Computed values

LDA gives monoclinic Li$_2$CdSiS$_2$Se$_2$ [Pm, monoclinic] (remark: doubtful: it includes the strain energy of another functional's geometry) an energy relative to the Fmm2 order of 1.208 meV/atom.